PtIrNi$_2$ (space group R-3m)
functional: r2SCAN
lightness (L*): 88
redness (a*): 0.00
CIELAB b*: 5
CIELAB chroma: 5